Q: What does DFT-r2SCAN give for Li2Pt (P6/mmm)?
A: The average volume of lithium atoms by Bader partitioning is 3.3 Å³ and the average volume of platinum atoms by Bader partitioning is 33.3 Å³.